Simulation summary

hybrid DFT (HSE06) gives Pt3PdIr4 (I4/mmm) a density of states N(E) averaged over approximately EF ± 0.2 eV of 0.921 states/eV per atom, a Voigt–Reuss–Hill shear modulus of 140.6 GPa, an isotropic Young's modulus in the Voigt–Reuss–Hill (VRH) scheme of 368.2 GPa, an elastic stiffness c11 of 464.0 GPa, an elastic stiffness c12 of 242.3 GPa and an elastic stiffness c13 of 255.1 GPa. DFT (r2SCAN) predicts that W2ZnCuSr4O12 (P4/m) has a volume per atom of 12.4 Å3/atom. SCAN predicts that Al2HgZnSr (Cmcm) (remark: doubtful: it includes the strain energy of another functional's geometry) has a mixing enthalpy with respect to I4/mmm SrZn2Al2 and I4/mmm SrHg2Al2 of -12.29 meV atom⁻¹. r²SCAN+rVV10 gives In2Mg2Te5 (P-3m1) an E_exfol of 15.2 meV/Å², an energy per atom required to isolate a layer from the bulk of 28 meV atom⁻¹ and a monolayer ionization energy of 4.92 eV. DFT (r2SCAN) gives In3Ga5O12 (Ia-3d) a self-trapped hole level depth of 2.33 eV and a self-trapping energy for holes of 0.746 eV. r²SCAN+rVV10 predicts that CuLaSrTe2S (Cmcm) has an average partial charge on strontium by Bader partitioning of 1.51 e, an average partial charge on lanthanum by Bader partitioning of 1.74 e, an average partial charge on copper by Bader partitioning of 0.23 e, an average partial charge on tellurium by Bader partitioning of -1.11 e and an average partial charge on sulfur by Bader partitioning of -1.27 e. DFT (PBEsol) gives Ba2Mg (I4/mmm) (on the lattice of Ba2Al) (remark: without LO-TO splitting) a maximum zone-center phonon frequency (no LO-TO splitting) of 179 cm^-1. HSE06+SOC predicts that HfBa2Te2S2 (I4/mmm) has a Sa (undoped, 300 K) of -550 μV K⁻¹, a Sa (undoped, 600 K) of -328 μV K⁻¹, a Sa (undoped, 900 K) of -250 μV K⁻¹, a Seebeck coefficient Sc of the undoped material at room temperature of 1079 μV K⁻¹, a Seebeck coefficient Sc of the undoped material at 600 K of 654 μV K⁻¹ and a Seebeck coefficient Sc of the undoped material at 900 K of 519 μV K⁻¹.